DFT results

With WC, we obtain for Al3P2As (I-4m2) a reciprocal of the direction-averaged inverse hole effective mass of 0.304 m_e.

With HSE06, we obtain for PtSe (P42/mbc) a calculated minimum direct band gap of 1.43 eV, a density of 11.53 g/cc and an energy relative to competing phases of 23 meV atom⁻¹.

Calculations on CuInAl4S8 (R3m) with r²SCAN yield an electron effective mass m* of 0.48 m_e.

Calculations on Pt5S8Se2 (P-3m1) (uniaxial strain ∥ [1-100]: +3%) with HSE06+D3 yield a calculated band gap of 0.81 eV.

With r²SCAN, we obtain for a neutral Zr-on-Al antisite (site 1 of 8) in Zr3NbAl12 (P4mm) (64-atom cell) an average nearest-neighbor outward relaxation at the defect site of 0.040 angstrom and a largest atomic shift in the host crystal of 0.090 angstrom.

Calculations on K3ScSb2O6 (P-3m1) (at a temperature of 300 K) with r²SCAN yield an a-axis lattice thermal conductivity of a single 100 nm grain of 3.1 W/mK, a lattice thermal conductivity along the b axis within a single 100 nm grain of 3.1 W/mK and an intragranular κ_lat along the c axis (grain size 100 nm) of 1.2 W/mK.

Calculations on the Ni5Cu4 (001) surface (I4/mmm) (thickness t = 3.5 Å) with HSE12s yield a calculated band gap of 0.00 eV.

With r2SCAN+rVV10, we obtain for K3Ho3PaS8 (R-3m) a distance between the nearest holmium and sulfur atoms of 2.73 angstrom, a distance between the nearest protactinium and sulfur atoms of 2.74 angstrom and a distance between the nearest potassium and sulfur atoms of 3.18 angstrom.

Calculations on Ca3Si2As4 (C2/c) (at a temperature of 300 K) with r²SCAN yield a lattice thermal conductivity of 4.5 W/mK, a κ_lat without phonon-isotope scattering of 4.5 W/mK, a lattice thermal conductivity at a crystallite size of 100 nm of 2.9 W/mK, a lattice component of thermal diffusivity of 2.8 mm²/s, a C_V per unit volume of 1.58 MJ/(m³ K) and a heat-capacity-weighted anharmonic linewidth-to-frequency ratio in percent of 0.97.

With r²SCAN, we obtain for SrCa2Zn2P4 (C2/m) a density of 3.665 g/cc, an average distance from each atom to its closest neighbor of 2.579 angstrom, a unit cell dimension a of 15.40 angstrom, a b lattice parameter of 4.048 angstrom, a c-axis length of 6.724 angstrom and a lattice angle β of the conventional cell of 114.1 degrees.

Calculations on Ti3Bi2 (R-3m) with r²SCAN yield an average Bader charge of Ti of 0.70 e and an average Bader charge of Bi of -1.05 e.

Calculations on Tb2Te3 (Fddd) with r2SCAN+rVV10 yield a second-order elastic constant C11 of 57.0 GPa, a second-order elastic constant C12 of 15.7 GPa, a second-order elastic constant C13 of 26.0 GPa, a second-order elastic constant C22 of 86.4 GPa, a second-order elastic constant C23 of 12.8 GPa and a second-order elastic constant C33 of 72.1 GPa.

With PBEsol, we obtain for Cl_P in trinickel phosphide (Ni3P) (P1) (1 out of 8) an average DOS within approximately ±0.4 eV of the Fermi level of 0.705 states/eV per atom.

Calculations on PbTi(PO4)2 (C2/c) with r²SCAN yield an average Bader charge of Pb of 1.57 e, an average Bader charge of Ti of 2.45 e, an average Bader charge of P of 3.89 e and an average Bader charge of O of -1.48 e.

With r²SCAN, we obtain for Zn2Mg2SeTe3 (R3m) (in the Cd2Mg2SeTe3 lattice) a frequency of the lowest Γ-point optical mode (negative values denote imaginary frequencies) of 35.82 cm-1, a mean clamped-ion dielectric constant of 6.154 and a long-wavelength index of refraction (isotropic average) of 2.481.

Calculations on Ta2FePd9 (P4/mmm) with r²SCAN yield a net magnetic moment μ of 0.00 μB per atom.

With HISS, we obtain for Mo2NiRh (Cmmm) an average volume per atom of 13.4 A^3/atom.

With r²SCAN, we obtain for BaPt2GeSb (P21/m) a second-order elastic constant C11 of 150 GPa, a second-order elastic constant C13 of 66.2 GPa, a second-order elastic constant C23 of 67.9 GPa and a second-order elastic constant C33 of 127 GPa.

With r²SCAN, we obtain for RbSc19Zr4O4 (P-6m2) (remark: the magnetic order is undecided) a largest site-resolved magnetic moment of 0.50 Bohr magnetons, a spontaneous magnetization of 0.18 T, a magnitude of the spin polarization at the Fermi level of 9 % and a FM stabilisation energy against the most favourable competing order of 0.0 meV per magnetic atom.

Calculations on BaFe(PO4)2 (C2/m) with r²SCAN yield an average spin moment per Fe atom including induced moments of 3.99 Bohr magnetons.

With r²SCAN, we obtain for Y2Fe3 (Cmce) an orbital-resolved DOS at E_F for Y 4d (eV⁻¹ per Y atom) of 0.58 and an orbital-resolved DOS at E_F for Fe 3d (eV⁻¹ per Fe atom) of 0.59.

With r2SCAN+rVV10, we obtain for Rh2Ir (Cmcm) a r2SCAN+rVV10 work of adhesion to MgO(001) of 1.26 J m⁻², an interface energy γ_int on MgO(001) from r²SCAN+rVV10 of 3.30 J m⁻² and a r2SCAN+rVV10 wetting ratio with MgO(001) of 0.19.

With DD-RSH-CAM, we obtain for interstitial Be in wurtzite BeSe (P63mc) (remark: further charges may be stable) a (2−/3−) defect level above the top of the valence band of 4.57 eV and a (2−/3−) defect level below the bottom of the conduction band of 0.00 eV.

When TaC (Fm-3m) is measured, the formation enthalpy is -146.5 kJ/mol (298 K). With PET-MAD-S 1.6 (machine-learned potential), we obtain for tantalum(IV) carbide (TaC) (Cmcm) a formation energy per atom of -0.34 eV/atom.